{"compound": "C8H5BrN4", "space_group": "No. 2", "system": "at 3 GPa", "method": "vdW-DF3-opt2", "theoretical direct gap Eg,dir [eV]": 2.285}
{"compound": "LiNpBe2H8", "space_group": "No. 164", "method": "DFT-r2SCAN", "distance to the convex hull [meV atom⁻¹]": 12, "atomization energy per atom [eV atom⁻¹]": 3.02, "crystal density [g/cm3]": 3.88, "energy of formation including the spin-orbit interaction [eV atom⁻¹]": -0.318}